Formula, Space group, Functional, Single-layer electron affinity [eV], Layer thickness between outermost atomic planes [Å], Bulk interlayer spacing [Å], Closest atomic contact between neighboring layers [Å]
IrBrF2, "C2/m, No. 12", r2SCAN+rVV10, 4.29, 2.67, 4.90, 3.11